Calculated properties

Crystal; Symmetry; Method; Electronic permittivity, as AMSET was given it
PdSiSe3; C2/m; perturbation theory (r2SCAN); 8.0
TiMg4N4; P-1; perturbation theory (r2SCAN); 5.4